| compound | space group | method | result |
|---|---|---|---|
| C20H8Cl2Mn2O8S2 | P-1 | rVV10 | unit cell volume (42 atoms) 545.0 Å³ |
| Ba4SbBiO | I4mm | MACE-MPA-0 (machine-learned potential) | unit cell volume 538.2 Å³; number of formula units Z 2; volume per atom 38.44 Å³ |
| β-tin Si | I41/amd | GGA-PBEsol | unit cell volume 60.07 Å³; number of atoms in the cell 4 |
| CaSn2S5 | P-1 | r²SCAN+rVV10 | unit cell volume 386.9 Å³; number of atoms in the cell 16 |